Computed values

Formula  Symmetry  System  Theory  Width of each of Ce³⁺'s two emission bands at 300 K [meV]
La12OCl34  Pm, no. 6  site: La5  a calculation of Ce³⁺'s light (r2SCAN+U ΔSCF and a learned potential's force constants)  138